Simulation summary

[r2SCAN+rVV10] 26.6Ta2O5·34.2TiO2·26.6ZrO2·12.7HfO2 glass (remark: a learned potential made the glass): electronic dielectric constant ε_el = 4.74, ε(0) = 21.3
[r2SCAN+rVV10] Al0.73La0.27O1.147N0.235 glass (remark: a learned potential made the glass): electronic dielectric constant ε_el = 3.55, ε(0) = 13.9
[r2SCAN+rVV10] 55.6ZnO·33.3GeO2·11.1In2O3 glass (remark: a learned potential made the glass): electronic dielectric constant ε_el = 3.75, ε(0) = 11.2
[r2SCAN+rVV10] amorphous Ti79Pb21 oxide (remark: a learned potential made the glass): electronic dielectric constant ε_el = 5.35, ε(0) = 32.4